DFT results

formula & symmetry & case & functional & result \\
\hline
Nb-Ir-Co compound NbIrCo4 & No. 216 & Co-site Mn, 1 of 16 replaced & r2SCAN & substitution energy -0.2 eV \\
Ti-Pt-Ga compound TiPt5Ga & No. 123 & - & r2SCAN & average interband ε₂ between 800 and 2500 nm 18 \\